Calculated properties

* scheelite-type yttrium vanadate, mobile holes (h⁺): HSE06+SOC Seebeck coefficient at room temperature and a carrier concentration of 1e+18 cm⁻³ 726 μV K⁻¹, Seebeck coefficient at room temperature and a carrier concentration of 1e+19 cm⁻³ 528 μV K⁻¹, Seebeck coefficient at room temperature and a carrier concentration of 1e+20 cm⁻³ 332 μV K⁻¹, Seebeck coefficient at room temperature and a carrier concentration of 1e+21 cm⁻³ 154 μV K⁻¹
* LaBO$_{3}$ (lanthanum orthoborate) in Pnma, n-type carriers: HSE06+SOC Seebeck coefficient at room temperature and a carrier concentration of 1e+18 cm⁻³ -702 μV K⁻¹, Seebeck coefficient at room temperature and a carrier concentration of 1e+19 cm⁻³ -504 μV K⁻¹, Seebeck coefficient at room temperature and a carrier concentration of 1e+20 cm⁻³ -307 μV K⁻¹, Seebeck coefficient at room temperature and a carrier concentration of 1e+21 cm⁻³ -123 μV K⁻¹
* Li$_{2}$AgGe in R$\bar{3}$m, mobile holes (h⁺): HSE06+SOC Seebeck coefficient at room temperature and a carrier concentration of 1e+18 cm⁻³ 3 μV K⁻¹, Seebeck coefficient at room temperature and a carrier concentration of 1e+19 cm⁻³ 3 μV K⁻¹, Seebeck coefficient at room temperature and a carrier concentration of 1e+20 cm⁻³ 3 μV K⁻¹
* ZnMoO$_{4}$ (zinc molybdenum oxide) in C2/c, n-type carriers: r²SCAN+SOC Seebeck coefficient at room temperature and a carrier concentration of 1e+18 cm⁻³ -671 μV K⁻¹, Seebeck coefficient at room temperature and a carrier concentration of 1e+19 cm⁻³ -473 μV K⁻¹, Seebeck coefficient at room temperature and a carrier concentration of 1e+20 cm⁻³ -277 μV K⁻¹, Seebeck coefficient at room temperature and a carrier concentration of 1e+21 cm⁻³ -101 μV K⁻¹
* V$_{2}$O$_{5}$ (divanadium pentoxide) in Cc, mobile holes (h⁺): r²SCAN+SOC Seebeck coefficient at room temperature and a carrier concentration of 1e+18 cm⁻³ 682 μV K⁻¹, Seebeck coefficient at room temperature and a carrier concentration of 1e+19 cm⁻³ 484 μV K⁻¹, Seebeck coefficient at room temperature and a carrier concentration of 1e+20 cm⁻³ 289 μV K⁻¹, Seebeck coefficient at room temperature and a carrier concentration of 1e+21 cm⁻³ 113 μV K⁻¹
* Ca$_{4}$LuO(BO$_{3}$)$_{3}$ (LuCOB) in Cm, n-type carriers: r²SCAN+SOC Seebeck coefficient at room temperature and a carrier concentration of 1e+18 cm⁻³ -434 μV K⁻¹, Seebeck coefficient at room temperature and a carrier concentration of 1e+19 cm⁻³ -241 μV K⁻¹, Seebeck coefficient at room temperature and a carrier concentration of 1e+20 cm⁻³ -86 μV K⁻¹, Seebeck coefficient at room temperature and a carrier concentration of 1e+21 cm⁻³ -26 μV K⁻¹
* CuCd$_{2}$GaS$_{4}$ in Cm, n-type carriers: HSE06+SOC Seebeck coefficient at room temperature and a carrier concentration of 1e+18 cm⁻³ -283 μV K⁻¹, Seebeck coefficient at room temperature and a carrier concentration of 1e+19 cm⁻³ -115 μV K⁻¹, Seebeck coefficient at room temperature and a carrier concentration of 1e+20 cm⁻³ -33 μV K⁻¹
* BiRe$_{2}$O$_{6}$ in C2/c, n-type carriers: r²SCAN+SOC (remark: The undoped crystal's own electrons and holes change the coefficient by 10 μV/K or more up to 10²¹ per cm³ at 300 K, up to 10²¹ at 600 K and up to 10²¹ at 900 K, and the second set's often at heavier doping and lower temperature too. Those values hang on the overlap, and on giving electrons and holes the same relaxation time. r2SCAN can close a real gap. HSE06 gives these bands no gap) Seebeck coefficient at room temperature and a carrier concentration of 1e+18 cm⁻³ -11 μV K⁻¹, Seebeck coefficient at room temperature and a carrier concentration of 1e+19 cm⁻³ -11 μV K⁻¹, Seebeck coefficient at room temperature and a carrier concentration of 1e+20 cm⁻³ -10 μV K⁻¹, Seebeck coefficient at room temperature and a carrier concentration of 1e+21 cm⁻³ -3 μV K⁻¹
* Ca$_{5}$SnS$_{6}$ in C2/m, mobile holes (h⁺): HSE06+SOC Seebeck coefficient at room temperature and a carrier concentration of 1e+18 cm⁻³ 677 μV K⁻¹, Seebeck coefficient at room temperature and a carrier concentration of 1e+19 cm⁻³ 479 μV K⁻¹, Seebeck coefficient at room temperature and a carrier concentration of 1e+20 cm⁻³ 283 μV K⁻¹, Seebeck coefficient at room temperature and a carrier concentration of 1e+21 cm⁻³ 103 μV K⁻¹
* Al2Mo3O12 in Pbcn, holes: r²SCAN+SOC Seebeck coefficient at room temperature and a carrier concentration of 1e+18 cm⁻³ 674 μV K⁻¹, Seebeck coefficient at room temperature and a carrier concentration of 1e+19 cm⁻³ 476 μV K⁻¹, Seebeck coefficient at room temperature and a carrier concentration of 1e+20 cm⁻³ 283 μV K⁻¹, Seebeck coefficient at room temperature and a carrier concentration of 1e+21 cm⁻³ 111 μV K⁻¹
* Bi$_{4}$Ti$_{3}$O$_{12}$ (BIT) in I4/mmm, n-type carriers: HSE06+SOC Seebeck coefficient at room temperature and a carrier concentration of 1e+18 cm⁻³ -412 μV K⁻¹, Seebeck coefficient at room temperature and a carrier concentration of 1e+19 cm⁻³ -223 μV K⁻¹, Seebeck coefficient at room temperature and a carrier concentration of 1e+20 cm⁻³ -67 μV K⁻¹, Seebeck coefficient at room temperature and a carrier concentration of 1e+21 cm⁻³ -37 μV K⁻¹
* trirutile-type lithium hexafluorotitanate, n-type carriers: HSE06+SOC (remark: The electrons are so heavy that they may hop rather than move in bands, which the calculation assumes) Seebeck coefficient at room temperature and a carrier concentration of 1e+18 cm⁻³ -868 μV K⁻¹, Seebeck coefficient at room temperature and a carrier concentration of 1e+19 cm⁻³ -670 μV K⁻¹, Seebeck coefficient at room temperature and a carrier concentration of 1e+20 cm⁻³ -472 μV K⁻¹, Seebeck coefficient at room temperature and a carrier concentration of 1e+21 cm⁻³ -274 μV K⁻¹
* Ba$_{2}$Sr$_{3}$CaMg$_{2}$Si$_{4}$O$_{16}$ in Pm, n-type carriers: r²SCAN+SOC Seebeck coefficient at room temperature and a carrier concentration of 1e+18 cm⁻³ -386 μV K⁻¹, Seebeck coefficient at room temperature and a carrier concentration of 1e+19 cm⁻³ -197 μV K⁻¹, Seebeck coefficient at room temperature and a carrier concentration of 1e+20 cm⁻³ -62 μV K⁻¹
* K$_{2}$Au$_{2}$P$_{2}$Se$_{6}$ in C2/m, mobile holes (h⁺): HSE06+SOC Seebeck coefficient at room temperature and a carrier concentration of 1e+18 cm⁻³ 578 μV K⁻¹, Seebeck coefficient at room temperature and a carrier concentration of 1e+19 cm⁻³ 380 μV K⁻¹, Seebeck coefficient at room temperature and a carrier concentration of 1e+20 cm⁻³ 192 μV K⁻¹, Seebeck coefficient at room temperature and a carrier concentration of 1e+21 cm⁻³ 42 μV K⁻¹
* ZrSe$_{3}$ (zirconium triselenide) in P2$_{1}$/m, n-type carriers: HSE06+SOC Seebeck coefficient at room temperature and a carrier concentration of 1e+18 cm⁻³ -535 μV K⁻¹, Seebeck coefficient at room temperature and a carrier concentration of 1e+19 cm⁻³ -340 μV K⁻¹, Seebeck coefficient at room temperature and a carrier concentration of 1e+20 cm⁻³ -165 μV K⁻¹, Seebeck coefficient at room temperature and a carrier concentration of 1e+21 cm⁻³ -42 μV K⁻¹
* BaCa$_{6}$V$_{4}$O$_{17}$ in R$\bar{3}$m, n-type carriers: HSE06+SOC (remark: The electrons are so heavy that they may hop rather than move in bands, which the calculation assumes) Seebeck coefficient at room temperature and a carrier concentration of 1e+18 cm⁻³ -817 μV K⁻¹, Seebeck coefficient at room temperature and a carrier concentration of 1e+19 cm⁻³ -618 μV K⁻¹, Seebeck coefficient at room temperature and a carrier concentration of 1e+20 cm⁻³ -419 μV K⁻¹, Seebeck coefficient at room temperature and a carrier concentration of 1e+21 cm⁻³ -217 μV K⁻¹